First-principles data

DFT (r2SCAN) gives Ba2Gd5Sb3Te4 in P3m1 a unit cell volume of 473.1 Å³ and a number of formula units Z of 1.

hybrid DFT (HSE06) gives Ag6O(SeO4)2 in Fm-3m a unit cell volume (68 atoms) of 1041 Å³.

hybrid DFT (HSE06) predicts that NiAs-type NbS in P63/mmc has a unit cell volume (Z = 2) of 60.71 Å³ and a volume per atom of 15.18 Å³.

DFT (r2SCAN) gives Cd2Hg2MgZnTe6 in C2 a unit cell volume (Z = 2) of 813.4 Å³.

DFT (PBE) gives MgSc2V2Cd in Cmmm a unit cell volume of 233.7 Å³ and a number of formula units Z of 2.

r2SCAN+rVV10 predicts that CmBr3·6H2O in P2/c has a unit cell volume of 536.8 Å³ and a number of atoms in the cell of 44.

DFT (r2SCAN) gives PdAuGa4 in I41/amd a unit cell volume (24 atoms) of 434.2 Å³.

DFT (r2SCAN) gives Fe5Co3 in I4/mmm a unit cell volume (Z = 2) of 182.2 Å³ and a volume per atom of 11.39 Å³.

DFT (r2SCAN) predicts that NiPd2Pt2 in R-3m has a unit cell volume (hexagonal axes) of 216.8 Å³ and a number of formula units Z of 3.

r2SCAN+rVV10 gives BaSrTe4 in I422 a unit cell volume of 439.8 Å³ and a number of formula units Z of 2.

DFT (PBEsol) gives Cu2PdH2 in I4/mmm a unit cell volume (Z = 2) of 86.12 Å³.

hybrid DFT (HSE06) gives GaSnBi in Cm (remark: doubtful: the k-mesh, or the interpolation on it, may be too coarse) a unit cell volume of 154.4 Å³ and a number of formula units Z of 2.